BaZrS3 [Cmmm] by MACE-MPA-0 (machine-learned potential) -> conventional cell volume 518.5 Å³, number of atoms in the cell 20
WMoO5 [I4mm] by PET-OMat-S (machine-learned potential) -> unit cell volume (Z = 2) 261.5 Å³, volume per atom 18.68 Å³
Au4S [R-3m] by r2SCAN+rVV10 -> cell volume V (hexagonal axes) 1195 Å³, number of formula units Z 12
Tm5Ir3 [P4/ncc] by DFT-r2SCAN -> conventional cell volume 711.0 Å³, number of formula units Z 4, volume per atom 22.22 Å³
KBaLaWO6 [F-43m] by DFT-HSE06 -> unit cell volume (40 atoms) 631.0 Å³
LaYNb2O8 [P2] by DFT-r2SCAN -> unit cell volume (12 atoms) 156.0 Å³, volume per atom 13.00 Å³
CsNa2P [R3m] by DFT-HSE06 -> unit-cell volume (hexagonal axes) 418.6 Å³, number of atoms in the cell 12, volume per atom 34.88 Å³
Sr4AuCu3 [Pmm2] by DFT-PBEsol -> unit-cell volume (8 atoms) 219.8 Å³